Simulation summary

formula & space group & case & method & linear thermal expansivity α averaged over 300–1600 K in MD with a foundation potential [×10⁻⁶ K⁻¹] \\
\hline
orthorhombic ScNi₂Al₂Si & Pmmn, orthorhombic & temperature: 1600 & PET-MAD, by classical dynamics & 14.8 \\